Computed values

## SrAgAs [P6<sub>3</sub>/mmc], electrons in the conduction band
HSE06 + spin-orbit coupling results
Seebeck coefficient S at T = 900 K and doping concentration 1e+18 cm⁻³: -195 μV/K
Seebeck coefficient S at T = 900 K and doping concentration 1e+19 cm⁻³: -190 μV/K
Seebeck coefficient S at T = 900 K and doping concentration 1e+20 cm⁻³: -166 μV/K